Calculated properties

Calculations on ReFePt$_{2}$ (I4/mmm) with r²SCAN yield a volume of the conventional unit cell of 113.8 Å³ and a number of atoms in the cell of 8. With SevenNet-0 (machine-learned potential), we obtain for farringtonite Mg$_{3}$P$_{2}$O$_{8}$ a volume of the conventional unit cell of 329.5 Å³, a number of formula units Z of 2 and a volume per atom of 12.67 Å³. Calculations on Au$_{4}$Ag$_{2}$Li$_{3}$ (C2/m) with PET-OMat-S (machine-learned potential) yield a volume of the conventional unit cell (18 atoms) of 300.6 Å³. Calculations on anatase TiO2 (I41/amd) with PBEsol yield a volume of the conventional unit cell (12 atoms) of 135.7 Å³. With PBE, we obtain for Fe$_{2}$Si (diiron silicide) (P-3m1) a volume of the conventional unit cell of 65.28 Å³ and a number of atoms in the cell of 6. Calculations on TiWTaC3 (P3m1) with PBEsol yield a volume of the conventional unit cell of 62.09 Å³, a number of formula units Z of 1 and a volume per atom of 10.35 Å³. With HSE06, we obtain for SrZrSbPO8 (Cm) a volume of the conventional unit cell of 367.5 Å³ and a number of formula units Z of 2. Calculations on CuAgCdGeTe4 (I-4) with r²SCAN-L yield a volume of the conventional unit cell of 492.3 Å³ and a number of atoms in the cell of 16. With r²SCAN, we obtain for TiTa$_{3}$Si$_{2}$C$_{6}$ (P3m1) a volume of the conventional unit cell of 152.9 Å³, a number of formula units Z of 1 and a volume per atom of 12.74 Å³. Calculations on CuZnAuSiTe4 (I-4) with r²SCAN yield a volume of the conventional unit cell of 445.0 Å³, a number of atoms in the cell of 16 and a volume per atom of 27.81 Å³. Calculations on BeCu$_{2}$I$_{4}$ (I-42m) with r²SCAN+D4 yield a volume of the conventional unit cell of 406.5 Å³ and a number of formula units Z of 2. Calculations on NaIn(OH)$_{4}$ (P1) with PBEsol yield a volume of the conventional unit cell (10 atoms) of 94.80 Å³ and a volume per atom of 9.480 Å³. Calculations on ZrTi$_{5}$ (Cmmm) with PBEsol yield a volume of the conventional unit cell of 209.8 Å³ and a number of formula units Z of 2. Calculations on MgCdZn$_{4}$O$_{6}$ (R3) with WC yield a volume of the conventional unit cell (hexagonal axes, Z = 3) of 446.8 Å³ and a volume per atom of 12.41 Å³. Calculations on GaS$_{2}$ (P2$_{1}$/c) with r²SCAN+rVV10 yield a volume of the conventional unit cell (36 atoms) of 841.7 Å³. Calculations on TaMo$_{2}$B$_{3}$O$_{12}$ (I4$_{1}$/amd) with r²SCAN+U yield a volume of the conventional unit cell of 637.9 Å³, a number of atoms in the cell of 72 and a volume per atom of 8.860 Å³. With r²SCAN+D3(BJ)-ATM, we obtain for BaPt$_{5}$ (P6/mmm) a volume of the conventional unit cell (Z = 1) of 115.3 Å³. Calculations on CsNa2AsS4 (I-42m) with r²SCAN+rVV10 yield a volume of the conventional unit cell (Z = 2) of 443.5 Å³ and a volume per atom of 27.72 Å³. With PET-OMat-S (machine-learned potential), we obtain for NiCuSe$_{2}$S$_{2}$ (P2/m) a volume of the conventional unit cell of 105.5 Å³ and a number of formula units Z of 1. With PET-OMat-S (machine-learned potential), we obtain for Co3Al (Fm-3m) a volume of the conventional unit cell of 182.2 Å³ and a number of atoms in the cell of 16. Calculations on Zn$_{5}$S$_{3}$Se$_{2}$ (R3m) with optB88-vdW yield a volume of the conventional unit cell (hexagonal axes, 30 atoms) of 638.1 Å³ and a volume per atom of 21.27 Å³. Calculations on MgZnSe2 (I-42d) with PBEsol yield a volume of the conventional unit cell of 387.7 Å³ and a number of formula units Z of 4. Calculations on Be2GeTiP4 (I-4) with PBEsol yield a volume of the conventional unit cell (16 atoms) of 284.5 Å³ and a volume per atom of 17.78 Å³. Calculations on Hg$_{2}$PF (R3m) with PBE yield a volume of the conventional unit cell (hexagonal axes) of 296.4 Å³ and a number of formula units Z of 3. Calculations on In2GaN3 (Cm) with PET-OMat-S (machine-learned potential) yield a volume of the conventional unit cell (24 atoms) of 348.9 Å³. With HSE06, we obtain for La$_{24}$MgAl$_{7}$O$_{48}$ (Cm) a volume of the conventional unit cell (160 atoms) of 2486 Å³ and a volume per atom of 15.54 Å³. With PBE+U, we obtain for AlB2-type holmium diboride a volume of the conventional unit cell of 35.80 Å³, a number of formula units Z of 1 and a volume per atom of 11.93 Å³. With r²SCAN, we obtain for SnGeSi (P3m1) a volume of the conventional unit cell (6 atoms) of 154.3 Å³. Calculations on Pt2Ni2GeSi3 (Pm) with MACE-MPA-0 (machine-learned potential) yield a volume of the conventional unit cell of 112.8 Å³ and a number of formula units Z of 1. With SevenNet-l3i5 (machine-learned potential), we obtain for Cd$_{4}$SiS$_{6}$ (Cc) a volume of the conventional unit cell of 1066 Å³ and a number of formula units Z of 4. With WC, we obtain for Ga$_{4}$Sb$_{4}$P$_{5}$As$_{3}$ (Pmm2) a volume of the conventional unit cell of 351.4 Å³ and a number of atoms in the cell of 16. With PBEsol, we obtain for Ta3VS10 (Amm2) a volume of the conventional unit cell (28 atoms) of 758.3 Å³ and a volume per atom of 27.08 Å³.